Computed values

## BaUNi2As2 in P-3m1, trigonal
DFT (r2SCAN) results
nearest neighbours (Ni–As): 2.40 Å
nearest neighbours (U–Ni): 2.87 Å
nearest neighbours (Ba–As): 3.34 Å

## LiZnVF6 in P321
r2SCAN+U results
nearest neighbours (V–F): 1.92 Å
nearest neighbours (Li–F): 1.97 Å
nearest neighbours (Zn–F): 2.00 Å

## Tl2UOF5 in I4mm, tetragonal
r2SCAN+rVV10 results
nearest neighbours (U–O): 1.88 Å
nearest neighbours (U–F): 2.12 Å
nearest neighbours (Tl–F): 3.04 Å

## WMoTe2Se2 in P3m1, trigonal
r2SCAN+rVV10 results
nearest neighbours (Mo–Se): 2.55 Å
nearest neighbours (W–Se): 2.56 Å
nearest neighbours (Mo–Te): 2.70 Å
nearest neighbours (W–Te): 2.70 Å

## Y4ZnPSe2 in P2/m, monoclinic
DFT (r2SCAN) results
nearest neighbours (Y–P): 2.81 Å
nearest neighbours (Y–Zn): 2.85 Å
nearest neighbours (Y–Se): 2.90 Å

## NaCdGaF6 in P-31c, trigonal
DFT (r2SCAN) results
nearest neighbours (Ga–F): 1.90 Å
nearest neighbours (Na–F): 2.24 Å
nearest neighbours (Cd–F): 2.25 Å

## WMo2O8 in P-3m1, trigonal
r2SCAN+rVV10 results
nearest neighbours (Mo–O): 1.71 Å
nearest neighbours (W–O): 1.93 Å

## Tl2Ta2(HP5O16)(PO4)2 in P2_1/m, monoclinic
DFT (r2SCAN) results
nearest neighbours (H–O): 0.99 Å
nearest neighbours (P–O): 1.46 Å
nearest neighbours (Ta–O): 1.93 Å
nearest neighbours (Tl–O): 2.75 Å

## Sc3NiPt2 in P-3m1, trigonal
DFT (r2SCAN) results
nearest neighbours (Sc–Ni): 2.75 Å
nearest neighbours (Sc–Pt): 2.75 Å

## CoRu4Al5 in P4/mmm, tetragonal
DFT (r2SCAN) results
nearest neighbours (Co–Al): 2.52 Å
nearest neighbours (Ru–Al): 2.56 Å

## NaPr(SeO4)2 in P-1, triclinic
DFT (r2SCAN) results
nearest neighbours (Se–O): 1.63 Å
nearest neighbours (Pr–O): 2.40 Å
nearest neighbours (Na–O): 2.41 Å

## BaMg7Ag5 in Imm2
DFT (r2SCAN) results
nearest neighbours (Ag–Ag): 2.81 Å
nearest neighbours (Mg–Ag): 2.84 Å
nearest neighbours (Mg–Mg): 2.98 Å
nearest neighbours (Ba–Mg): 3.37 Å

## rock-salt ScSb in Fm-3m, cubic
r2SCAN+rVV10 results
nearest neighbours (Sc–Sb): 2.93 Å

## KH7C3O3 in C2/m, monoclinic
r2SCAN+rVV10 results
nearest neighbours (H–O): 1.04 Å
nearest neighbours (H–C): 1.10 Å
nearest neighbours (C–O): 1.40 Å
nearest neighbours (K–O): 2.69 Å

## Cs8I4Cl3F in R-3m, rhombohedral
r2SCAN+rVV10 results
nearest neighbours (Cs–F): 3.23 Å
nearest neighbours (Cs–Cl): 3.43 Å
nearest neighbours (Cs–I): 3.74 Å

## Cu2SnS3 in Imm2, orthorhombic
DFT (r2SCAN) results
nearest neighbours (Cu–S): 2.29 Å
nearest neighbours (Sn–S): 2.41 Å